First-principles data

VMo<sub>2</sub> (Cmcm, orthorhombic) was studied in r2SCAN, where its electronic density of states at the Fermi level N(E<sub>F</sub>) equals 0.52 per eV per atom.
CsMgAgS<sub>2</sub> (Cmme, orthorhombic) was studied in r2SCAN (remark: doubtful), where its hole effective mass m<sub>h</sub>* harmonically averaged over directions equals 0.811 m₀.